compound	space group	system	theory	remark	result
beta-plutonium sesquioxide	-	-	HSE06	doubtful	DOS near E_F (about ±0.2 eV) 0.369 states/eV per atom; spin polarization around the Fermi energy 100 %
Pt4BaSi4	#87	(100) facet, film 4.2 angstroms in thickness	BLYP	-	DOS near E_F (about ±0.2 eV) 0.579 states/eV per atom